Calculated properties

r²SCAN predicts that NH$_{4}$VBr$_{3}$ (P6$_{3}$, No. 173) has a mean-field ordering temperature of 385 K and a Weiss temperature θ$_{W}$ of -325 K.
r2SCAN+rVV10 gives a Ba$_{2}$ZnAs$_{2}$(110) (Ibam)/Ba$_{2}$PCl(0001) (R$\bar{3}$m) stack a separation work of 0.453 J/m^2, a minimum interfacial distance of 3.04 angstrom and an interfacial dipole energy of -0.748 eV.
HSE06 gives $\mathrm{Ge_{Zr}}$-$\mathrm{Ge_{Zr}}$ in monoclinic zirconium(IV) oxide (P2$_{1}$/c, No. 14) a (+/0) charge transition level above the VBM of 0.73 eV, a (+/0) charge transition level below the CBM of 4.47 eV, a (0/2-) charge transition level above the VBM of 3.70 eV, a (0/2-) charge transition level below the CBM of 1.51 eV, a (2-/4-) charge transition level above the VBM of 4.11 eV and a (2-/4-) charge transition level below the CBM of 1.09 eV.
r²SCAN predicts that Sc$_{6}$ZnS$_{2}$ (P$\bar{6}$2m, No. 189) (P-62m order with 67% unlike pairs) has an atomic volume of 19.0 Å3/atom.
As measured, BaAg2SiSe4 (I-42m) has a band gap of 1.83 eV (tetragonal). PBEsol gives BaAg$_{2}$SiSe$_{4}$ (I$\bar{4}$2m, No. 121) (remark: doubtful: the gap is so narrow that the bands may be crossed or inverted) a computed band gap of 0.14 eV.
r²SCAN predicts that Zr$_{2}$FeIr (Fm$\bar{3}$m, No. 225) has a n(Zr 4d) per atom summed over filled states of 3.1, a centre of gravity of the occupied Zr 4d states with respect to the Fermi energy of -2.70 eV, a n(Fe 3d) per atom summed over filled states of 6.9, a centre of gravity of the occupied Fe 3d states with respect to the Fermi energy of -1.68 eV, a n(Ir 5d) per atom summed over filled states of 7.9 and a centre of gravity of the occupied Ir 5d states with respect to the Fermi energy of -3.57 eV.
r²SCAN gives SrPtSn (Pnma, No. 62) a Sr 4d projected DOS at the Fermi level (states/eV per Sr atom) of 0.29, a Pt 5d projected DOS at the Fermi level (states/eV per Pt atom) of 0.20, a Sn 5s projected DOS at the Fermi level (states/eV per Sn atom) of 0.039 and a Sn 5p projected DOS at the Fermi level (states/eV per Sn atom) of 0.50.
AM05 gives NbNi$_{3}$ (Pm$\bar{3}$m, No. 221) a net spin moment of 0.07 μ_B/atom.
r²SCAN predicts that La$_{2}$ScCrS$_{6}$(0 0 1) surface (P2$_{1}$/c, No. 14) (half a plane of La$_{2}$S$_{2}$ termination above 2 S, ScCr, 2 S and La$_{2}$S$_{2}$) has a magnetization integrated within the sphere around each topmost Cr atom of 2.60 μ_B.
r2SCAN+rVV10 predicts that PbIn2GaBr5 (Cmc21) has a computed band gap of 1.87 eV.
r2SCAN with HSE06 band edges predicts that the point defect $\mathrm{Fe_{Si}}$ in coesite (silicon(IV) oxide) (site 8f at 0.22 0.41 0.46) has an emission linewidth at 300 K for electron capture by the 0 charge state of 0.83 eV.
HSE06 gives interstitial vanadium (V, which isn't a vacancy) in diamond cubic Si (Fd-3m) (remark: shallow levels aren't counted) a highest charge state in which the defect is stable of 2 e and a lowest stable q of 0 e.
HSE06+D3 predicts that La$_{2}$In$_{2}$SeS$_{5}$ (Cm, No. 8) (on the lattice of Y2In2SeS5) has a computed lowest direct bandgap of 1.705 eV.
r²SCAN gives Ag$_{3}$(NO$_{3}$)$_{2}$(N$_{3}$) (Cmc2$_{1}$, No. 36) an elastic stiffness constant C$_{44}$ of 13.4 GPa, an elastic stiffness constant C$_{55}$ of 3.7 GPa and an elastic stiffness constant C$_{66}$ of 3.5 GPa.
HSE06 with spin–orbit coupling predicts that holes in Sn$_{2}$SeS (Pmn2$_{1}$, No. 31) has a Seebeck coefficient S at T = 300 K and doping concentration 1e+18 cm⁻³ of 496 uV/K, a Seebeck coefficient S at T = 300 K and doping concentration 1e+19 cm⁻³ of 298 uV/K, a Seebeck coefficient S at T = 300 K and doping concentration 1e+20 cm⁻³ of 107 uV/K and a Seebeck coefficient S at T = 300 K and doping concentration 1e+21 cm⁻³ of 23 uV/K.
r²SCAN predicts that MgAu$_{3}$ (I4/mmm, No. 139) has an interband imaginary permittivity ε″ at 0.5 eV of 105, an interband imaginary permittivity ε″ at 0.75 eV of 103, an interband imaginary permittivity ε″ at 1 eV of 35, an interband imaginary permittivity ε″ at 1.25 eV of 16, an interband imaginary permittivity ε″ at 1.5 eV of 11 and an interband imaginary permittivity ε″ at 2 eV of 7.9.